DFT results

RbYO2(10-11) slab in R-3m, #166, half a layer of Rb termination above O, from the bulk band edges; DFT-r2SCAN; surface electron affinity: -1.04 eV
UBi in R-3m; r²SCAN+rVV10; interband ε2 (0.5 eV): 25; interband ε2 (0.75 eV): 17; interband ε2 (1 eV): 13; interband ε2 (1.25 eV): 12; interband ε2 (1.5 eV): 12; interband ε2 (2 eV): 10